{"formula": "Au2AgPd2Zn2", "sg": "C2/m", "xc": "HSE06", "volume [Å3/atom]": 16}
{"formula": "MgFe2O3", "sg": "Immm", "xc": "MACE-MPA-0 (machine-learned potential)", "volume [Å3/atom]": 11}
{"formula": "MgInGa14", "sg": "Amm2", "xc": "r²SCAN", "volume [Å3/atom]": 19}
{"formula": "Cu2CdSiSe2S2", "sg": "Pmn21", "case": "random solid solution", "xc": "r²SCAN", "volume [Å3/atom]": 21}
{"formula": "Ag5H4F", "sg": "R-3m", "xc": "PBEsol", "volume [Å3/atom]": 11}
{"formula": "spinel NiRh2S4", "xc": "r²SCAN", "volume [Å3/atom]": 16}
{"formula": "CoNiCu3Al5", "sg": "P4mm", "xc": "HSE06", "volume [Å3/atom]": 13}
{"formula": "La3Au3Zn8", "sg": "C2/m", "xc": "r²SCAN", "volume [Å3/atom]": 20}
{"formula": "Ca2Ti3O8", "sg": "C2/m", "xc": "r²SCAN", "volume [Å3/atom]": 12}
{"formula": "Ni3TiO5", "sg": "P21/m", "xc": "r2SCAN+U", "volume [Å3/atom]": 10}
{"formula": "K2HfHF5", "sg": "Amm2", "xc": "HSE06", "volume [Å3/atom]": 14}
{"formula": "MoZn7", "sg": "Fm-3m", "xc": "PET-OMat-S (machine-learned potential)", "volume [Å3/atom]": 15}